First-principles data

NbIrSi in Pnma by DFT-r2SCAN -> rms displacement at 298 K (Si, a) 0.060 Å, rms displacement at 298 K (Si, b) 0.058 Å, rms displacement at 298 K (Si, c) 0.060 Å
tetragonal CaMg₃₀O₃₂V in P4/mmm by r2SCAN+U -> distance to the next valence band of its spin 0.00 eV
tetragonal Cu₂FePbTe₄ in I-42m by DFT-r2SCAN -> volume 29.3 Å³ per atom
orthorhombic Ag₂SeSiTe₂ in Cmc2₁ by DFT-HSE06 -> volume 28.6 Å³ per atom
tetragonal Ge₄La₂Pd₃Zr in P-4m2 by DFT-r2SCAN -> bulk modulus 109 GPa
hexagonal Ge₃Rh₆SiSr in P-6m2 by DFT-r2SCAN -> elastic constant (C11) 289 GPa, elastic constant (C12) 117 GPa, elastic constant (C13) 144 GPa, elastic constant (C33) 266 GPa, elastic constant (C44) 102 GPa
La2Cu3AgGa4 in P-4m2 by DFT-r2SCAN (remark: metallic, and in good metals electrons carry most of the heat) -> bulk over shear modulus 2.47, longitudinal sound speed 4.32 km/s, transverse sound speed 2.21 km/s, mean sound speed 2.48 km/s, Debye temperature 277 K, minimum lattice thermal conductivity 0.68 W/(m K)
LaPt4Ag in F-43m by DFT-r2SCAN -> elastic constant (C11) 241 GPa, elastic constant (C12) 135 GPa, elastic constant (C44) 76.6 GPa